Calculated properties

| Crystal | Symmetry | Theory | Field gradient Vzz (La) [×10²¹ V/m²] | Field gradient's asymmetry (La) | Quadrupole coupling size (La) [MHz] | Highest NQR line (La) [MHz] | Field gradient Vzz (Ni) [×10²¹ V/m²] | Field gradient's asymmetry (Ni) |
|---|---|---|---|---|---|---|---|---|
| LaNiZnN | P4/nmm | DFT-r2SCAN | 3.93 | 0.00 | 19.6 | 4.19 | -1.27 | 0.00 |